First-principles data

| Formula | Symmetry | Theory | Result |
|---|---|---|---|
| TaRu2Ba3O9 | P63/mmc | r2SCAN meta-GGA | formation energy relative to the convex hull 0.0 meV per atom; cohesive energy E_c 6.01 eV/atom; N(E_F) 0.24 per eV per atom; bare Sommerfeld coefficient 8.4 mJ/(mol K²); ρ_calc 7.68 g/cm^3; E_form (SOC) -2.533 eV/atom |
| In3ZnAg4Ba2 | P-4m2 | r2SCAN meta-GGA | formation energy relative to the convex hull 64 meV per atom; cohesive energy E_c 2.72 eV/atom; N(E_F) 0.69 per eV per atom; bare Sommerfeld coefficient 16.2 mJ/(mol K²); ρ_calc 7.06 g/cm^3 |